intermetallic Zr₂RhGa₂ (C2/m, No. 12); r²SCAN; average Bader volume of Zr 15.7 Å³; average Bader volume of Rh 21.0 Å³; average Bader volume of Ga 18.9 Å³
Mo2Co21B6 (Fm-3m); r²SCAN; average Bader volume of Mo 13.2 Å³; average Bader volume of Co 10.1 Å³; average Bader volume of B 7.3 Å³
intermetallic Y₃Au₇Sn₃ (P6₃/m, No. 176); r²SCAN; average Bader volume of Y 15.2 Å³; average Bader volume of Au 23.4 Å³; average Bader volume of Sn 22.4 Å³
silver tin fluoride (Ag₃SnF₈) (C222, No. 21); r²SCAN; average Bader volume of Ag 19.8 Å³; average Bader volume of Sn 9.4 Å³; average Bader volume of F 15.7 Å³
Na3MnF6 (P21/c); r²SCAN+U; average Bader volume of Na 8.2 Å³; average Bader volume of Mn 7.5 Å³; average Bader volume of F 15.3 Å³
zirconium selenide (Zr₃Se) (P4₂/n, No. 86); r²SCAN; average Bader volume of Zr 19.7 Å³; average Bader volume of Se 23.3 Å³
gamma-SeO₂; r²SCAN+rVV10; average Bader volume of Se 14.0 Å³; average Bader volume of O 13.8 Å³
gadolinium silver oxide (GdAg₂O₄) (C2/c, No. 15); r²SCAN; average Bader volume of Ag 14.3 Å³; average Bader volume of Gd 14.0 Å³; average Bader volume of O 11.9 Å³
TaN₃H₉F₅ (P2₁/c, No. 14); r²SCAN+rVV10; average Bader volume of Ta 8.5 Å³; average Bader volume of N 13.4 Å³; average Bader volume of H 3.0 Å³; average Bader volume of F 14.0 Å³
NiV₂P₃O₁₂ (P1̄, No. 2); r²SCAN+U; average Bader volume of Ni 10.3 Å³; average Bader volume of V 7.3 Å³; average Bader volume of P 2.8 Å³; average Bader volume of O 14.8 Å³
cesium vanadium bromide (CsV₃Br₁₂) (R3c, No. 161); r²SCAN+U+rVV10; average Bader volume of Cs 38.6 Å³; average Bader volume of V 11.1 Å³; average Bader volume of Br 40.7 Å³
intermetallic Pd₃CuAl₂ (P4/mmm, No. 123); r²SCAN; average Bader volume of Pd 19.7 Å³; average Bader volume of Cu 11.5 Å³; average Bader volume of Al 6.1 Å³
barium strontium germanide (BaSr₂Ge₄) (Immm, No. 71); r²SCAN; average Bader volume of Ba 28.1 Å³; average Bader volume of Sr 21.6 Å³; average Bader volume of Ge 31.9 Å³
intermetallic Ti₂Co₂Ga (Immm, No. 71); r²SCAN; average Bader volume of Ti 10.3 Å³; average Bader volume of Co 15.8 Å³; average Bader volume of Ga 15.2 Å³
cerium praseodymium promethium nitride (Ce₃PrPm₂N₆) (C2/m, No. 12); r²SCAN; average Bader volume of Ce 17.7 Å³; average Bader volume of Pr 18.6 Å³; average Bader volume of Pm 17.4 Å³; average Bader volume of N 15.3 Å³
intermetallic MgNbRh₂ (Fm3̄m, No. 225); r²SCAN; average Bader volume of Mg 5.0 Å³; average Bader volume of Nb 13.7 Å³; average Bader volume of Rh 21.3 Å³